Computed values

SrYAgSe2S (Cmcm); HSE; theoretical band gap 2.31 eV
Cs2NaCrCl6 (P-3m1); r2SCAN+U+rVV10 shifted to the HSE06 gap; onset of direct absorption at 1 per μm 4.38 eV; theoretical onset above band gap 0.19 eV; onset of direct absorption at 10 per μm 4.62 eV; direct absorption at 589 nm 0.00 per μm; efficiency of an ideal solar cell 0.5 μm thick by direct absorption 0.0 %
W2RhB2 (P4/mbm); r²SCAN; states at the Fermi level 0.33 per eV per atom
monoclinic C1 Ti4 (P21/m); r²SCAN; net moment 0.00 μB per atom
trirutile ZnTa2O6, zinc antisite on the tantalum site, at the allowed chemical potentials that minimize its formation energy; r2SCAN with HSE06 band edges; formation energy with Fermi level in mid gap 0.99 eV
monoclinic F6 Hg3 Pu1 Te2 (C2/m); r2SCAN+rVV10 shifted to the HSE06 gap; refractive index at long wavelengths 2.39; electronic permittivity 5.73; refractive index at 589 nm 2.56; birefringence at long wavelengths 0.149; birefringence at 589 nm 0.162; onset of direct absorption at 1 per μm 2.63 eV
orthorhombic ordered Ta0.5Nb0.5O2 (Cmmm); r²SCAN; elastic constant (C44) 106 GPa; elastic constant (C55) 96.7 GPa; elastic constant (C66) 46.2 GPa
monoclinic Be1 Cd1 Se2 (Cm), hole-type charge carriers; HSE06 with spin–orbit coupling; Seebeck coefficient at 900 K (doping 1e+18 per cm³) 633 μV/K; Seebeck coefficient at 900 K (doping 1e+19 per cm³) 436 μV/K; Seebeck coefficient at 900 K (doping 1e+20 per cm³) 248 μV/K; Seebeck coefficient at 900 K (doping 1e+21 per cm³) 100 μV/K
orthorhombic BaCu2S2; r2SCAN shifted to the HSE06 gap; refractive index at 589 nm (along a) 2.88; refractive index at 589 nm (along b) 3.04; refractive index at 589 nm (along c) 3.12
tetragonal Pd1 Pt6 Ti1 (P4/mmm), external pressure of 5 GPa; GGA-PBEsol; volume 14.6 Å³ per atom
rhombohedral As3 H4 Mn1 N1 S6 (R3); GGA-PBEsol; net moment 0.33 μB per atom
orthorhombic Br5 Na1 Pb1 Rb2 (Cmc21); r2SCAN+rVV10; mean Bader charge (Rb) 0.85 e; mean Bader charge (Na) 0.86 e; mean Bader charge (Pb) 1.20 e; mean Bader charge (Br) -0.75 e
(100) tetragonal Pb1 Yb1 surface (P4/mmm), outermost layer a half-occupied layer of Pb, subsurface Yb; r²SCAN; surface energy 0.88 J/m²
orthorhombic ordered NiGe0.5Si0.5 (Pmn21); r²SCAN; plasma energy 5.3 eV; root mean square Fermi speed 0.72 ×10⁶ m/s; states of both spins at Fermi level 0.26 per eV per atom; electron phonon coupling lambda 0.24; transport electron phonon coupling 0.28; phonon energy below which half of the transport coupling lies 18 meV
trigonal Al1 B3 In2 P3 Sb3 (P31m); HSE; transverse speed of sound in a polycrystal 3.381 km/s; elastic Debye temperature 405.3 K
(21-30) B4 ZnO surface, outermost layer ZnO, subsurface ZnO, from the bulk band edges; r²SCAN; surface electron affinity 4.98 eV [measured: ZnO (wurtzite, P63mc): surface electron affinity = 4.35 eV]